{"compound": "trigonal ZnMgS2", "space_group": "P3m1", "method": "r2SCAN", "remark": "signs depend on the cell's orientation", "d15 [pC/N]": 8.7, "d22 [pC/N]": 2.9, "d31 [pC/N]": 2.6, "d33 [pC/N]": -4.9}